At the HSE12s level, Ni₂SrAs₂ (#139) (+3% biaxial strain in the (100) plane, other dimensions held) shows a lowest optical phonon at the zone centre (negative if imaginary) of -42.23 cm⁻¹.